Computed values

BaHg2Si2Se7 (Pc) / GGA-PBEsol / unit-cell volume: 694.9 Å³ / number of formula units Z: 2
La5Au2 (C2/c) / r²SCAN / volume of the conventional unit cell (Z = 4): 924.0 Å³